{"formula": "WRu3", "sg": "I4/mmm", "xc": "r2SCAN meta-GGA", "optical reflectivity R at 450 nm [%]": 64, "optical reflectivity R at 550 nm [%]": 68, "optical reflectivity R at 633 nm [%]": 70, "optical reflectivity R at 650 nm [%]": 70}
{"formula": "Nb4Zn", "sg": "C2/m", "xc": "r2SCAN meta-GGA", "optical reflectivity R at 450 nm [%]": 56, "optical reflectivity R at 550 nm [%]": 62, "optical reflectivity R at 633 nm [%]": 65, "optical reflectivity R at 650 nm [%]": 65}
{"formula": "MnFe3Al2", "sg": "Cmmm", "xc": "r2SCAN meta-GGA", "optical reflectivity R at 450 nm [%]": 49, "optical reflectivity R at 550 nm [%]": 56, "optical reflectivity R at 633 nm [%]": 59, "optical reflectivity R at 650 nm [%]": 59}
{"formula": "MnRu2As", "sg": "Fm-3m", "xc": "r2SCAN meta-GGA", "optical reflectivity R at 450 nm [%]": 51, "optical reflectivity R at 550 nm [%]": 50, "optical reflectivity R at 633 nm [%]": 47, "optical reflectivity R at 650 nm [%]": 47}
{"formula": "Y6AsS5", "sg": "C2/m", "xc": "r2SCAN meta-GGA", "optical reflectivity R at 450 nm [%]": 5, "optical reflectivity R at 550 nm [%]": 59, "optical reflectivity R at 633 nm [%]": 81, "optical reflectivity R at 650 nm [%]": 83}
{"formula": "Ti2RuPt5", "sg": "Pbam", "xc": "r2SCAN meta-GGA", "optical reflectivity R at 450 nm [%]": 68, "optical reflectivity R at 550 nm [%]": 62, "optical reflectivity R at 633 nm [%]": 60, "optical reflectivity R at 650 nm [%]": 60}
{"formula": "AuNb2Te4", "sg": "C2/m", "xc": "r²SCAN+rVV10", "optical reflectivity R at 450 nm [%]": 48, "optical reflectivity R at 550 nm [%]": 44, "optical reflectivity R at 633 nm [%]": 44, "optical reflectivity R at 650 nm [%]": 44}
{"formula": "V3CrIr4", "sg": "Cmmm", "xc": "r2SCAN meta-GGA", "optical reflectivity R at 450 nm [%]": 62, "optical reflectivity R at 550 nm [%]": 61, "optical reflectivity R at 633 nm [%]": 60, "optical reflectivity R at 650 nm [%]": 59}
{"formula": "UPb3", "sg": "Pm-3m", "xc": "r2SCAN meta-GGA", "optical reflectivity R at 450 nm [%]": 62, "optical reflectivity R at 550 nm [%]": 68, "optical reflectivity R at 633 nm [%]": 72, "optical reflectivity R at 650 nm [%]": 71}
{"formula": "Ca2Au4Al3", "sg": "Cmce", "xc": "r2SCAN meta-GGA", "optical reflectivity R at 450 nm [%]": 66, "optical reflectivity R at 550 nm [%]": 70, "optical reflectivity R at 633 nm [%]": 71, "optical reflectivity R at 650 nm [%]": 72}
{"formula": "SrAg2AlSi", "sg": "Imm2", "xc": "r2SCAN meta-GGA", "optical reflectivity R at 450 nm [%]": 55, "optical reflectivity R at 550 nm [%]": 44, "optical reflectivity R at 633 nm [%]": 46, "optical reflectivity R at 650 nm [%]": 47}
{"formula": "BaAg6Se4", "sg": "I4/mmm", "xc": "r2SCAN meta-GGA", "optical reflectivity R at 450 nm [%]": 29, "optical reflectivity R at 550 nm [%]": 31, "optical reflectivity R at 633 nm [%]": 32, "optical reflectivity R at 650 nm [%]": 32}
{"formula": "Na2PdAuIn4", "sg": "Amm2", "xc": "r2SCAN meta-GGA", "optical reflectivity R at 450 nm [%]": 62, "optical reflectivity R at 550 nm [%]": 63, "optical reflectivity R at 633 nm [%]": 65, "optical reflectivity R at 650 nm [%]": 66}
{"formula": "YCdIn", "sg": "P6_3mc", "xc": "r2SCAN meta-GGA", "optical reflectivity R at 450 nm [%]": 47, "optical reflectivity R at 550 nm [%]": 50, "optical reflectivity R at 633 nm [%]": 55, "optical reflectivity R at 650 nm [%]": 57}
{"formula": "La3Pd4Al2", "sg": "C2/m", "xc": "r2SCAN meta-GGA", "optical reflectivity R at 450 nm [%]": 42, "optical reflectivity R at 550 nm [%]": 51, "optical reflectivity R at 633 nm [%]": 58, "optical reflectivity R at 650 nm [%]": 60}
{"formula": "Y2Au6Ga", "sg": "P-3m1", "xc": "r2SCAN meta-GGA", "optical reflectivity R at 450 nm [%]": 60, "optical reflectivity R at 550 nm [%]": 73, "optical reflectivity R at 633 nm [%]": 72, "optical reflectivity R at 650 nm [%]": 71}
{"formula": "SrGa2Si2", "sg": "P-3m1", "xc": "r2SCAN meta-GGA", "optical reflectivity R at 450 nm [%]": 55, "optical reflectivity R at 550 nm [%]": 43, "optical reflectivity R at 633 nm [%]": 46, "optical reflectivity R at 650 nm [%]": 46}
{"formula": "TaAlGe", "sg": "C2/c", "xc": "r2SCAN meta-GGA", "optical reflectivity R at 450 nm [%]": 45, "optical reflectivity R at 550 nm [%]": 49, "optical reflectivity R at 633 nm [%]": 50, "optical reflectivity R at 650 nm [%]": 50}
{"formula": "Zn2GaTe4", "sg": "I-42m", "xc": "r²SCAN+rVV10", "optical reflectivity R at 450 nm [%]": 28, "optical reflectivity R at 550 nm [%]": 22, "optical reflectivity R at 633 nm [%]": 16, "optical reflectivity R at 650 nm [%]": 15}
{"formula": "IrPdGe2", "sg": "Pmn21", "xc": "r2SCAN meta-GGA", "optical reflectivity R at 450 nm [%]": 49, "optical reflectivity R at 550 nm [%]": 50, "optical reflectivity R at 633 nm [%]": 50, "optical reflectivity R at 650 nm [%]": 51}
{"formula": "ScPdAu6", "sg": "C2/m", "xc": "r2SCAN meta-GGA", "optical reflectivity R at 450 nm [%]": 53, "optical reflectivity R at 550 nm [%]": 49, "optical reflectivity R at 633 nm [%]": 52, "optical reflectivity R at 650 nm [%]": 53}
{"formula": "Ni4ZnSn", "sg": "C2/m", "xc": "r2SCAN meta-GGA", "optical reflectivity R at 450 nm [%]": 44, "optical reflectivity R at 550 nm [%]": 48, "optical reflectivity R at 633 nm [%]": 57, "optical reflectivity R at 650 nm [%]": 59}
{"formula": "BaMg8Ag4", "sg": "I4/mmm", "xc": "r2SCAN meta-GGA", "optical reflectivity R at 450 nm [%]": 66, "optical reflectivity R at 550 nm [%]": 70, "optical reflectivity R at 633 nm [%]": 76, "optical reflectivity R at 650 nm [%]": 77}
{"formula": "PtTe2", "sg": "P63mc", "xc": "r²SCAN+rVV10", "optical reflectivity R at 450 nm [%]": 59, "optical reflectivity R at 550 nm [%]": 52, "optical reflectivity R at 633 nm [%]": 53, "optical reflectivity R at 650 nm [%]": 52}
{"formula": "LaNiGeSi", "sg": "Cmcm", "xc": "r2SCAN meta-GGA", "optical reflectivity R at 450 nm [%]": 45, "optical reflectivity R at 550 nm [%]": 47, "optical reflectivity R at 633 nm [%]": 49, "optical reflectivity R at 650 nm [%]": 50}
{"formula": "Cu6TiMoSe8", "sg": "P-42m", "xc": "r2SCAN meta-GGA", "optical reflectivity R at 450 nm [%]": 33, "optical reflectivity R at 550 nm [%]": 31, "optical reflectivity R at 633 nm [%]": 28, "optical reflectivity R at 650 nm [%]": 28}
{"formula": "SrNi4In", "sg": "F-43m", "xc": "r2SCAN meta-GGA", "optical reflectivity R at 450 nm [%]": 40, "optical reflectivity R at 550 nm [%]": 59, "optical reflectivity R at 633 nm [%]": 68, "optical reflectivity R at 650 nm [%]": 69}
{"formula": "Ba2PtBiN", "sg": "P4/mmm", "xc": "r²SCAN+rVV10", "optical reflectivity R at 450 nm [%]": 37, "optical reflectivity R at 550 nm [%]": 47, "optical reflectivity R at 633 nm [%]": 46, "optical reflectivity R at 650 nm [%]": 46}
{"formula": "Sc4RhPd2Ag", "sg": "R-3m", "xc": "r2SCAN meta-GGA", "optical reflectivity R at 450 nm [%]": 23, "optical reflectivity R at 550 nm [%]": 45, "optical reflectivity R at 633 nm [%]": 52, "optical reflectivity R at 650 nm [%]": 54}
{"formula": "Cr2Ni9Ga", "sg": "P4/mmm", "xc": "r2SCAN meta-GGA", "optical reflectivity R at 450 nm [%]": 63, "optical reflectivity R at 550 nm [%]": 68, "optical reflectivity R at 633 nm [%]": 70, "optical reflectivity R at 650 nm [%]": 70}
{"formula": "V6MnNi", "sg": "Pm-3", "xc": "r2SCAN meta-GGA", "optical reflectivity R at 450 nm [%]": 58, "optical reflectivity R at 550 nm [%]": 66, "optical reflectivity R at 633 nm [%]": 68, "optical reflectivity R at 650 nm [%]": 69}
{"formula": "La5YAg6", "sg": "Cmmm", "xc": "r2SCAN meta-GGA", "optical reflectivity R at 450 nm [%]": 45, "optical reflectivity R at 550 nm [%]": 46, "optical reflectivity R at 633 nm [%]": 51, "optical reflectivity R at 650 nm [%]": 53}